Computed values

r2SCAN meta-GGA run on MgTiIrGa in F-43m finished: energy above hull = 87 meV/atom, cohesive energy = 4.66 eV/atom, states at Fermi level = 0.32 per eV per atom, unenhanced Sommerfeld coefficient = 3.00 mJ/(mol K²), density = 9.10 g/cm³, formation energy with spin-orbit coupling = -0.560 eV/atom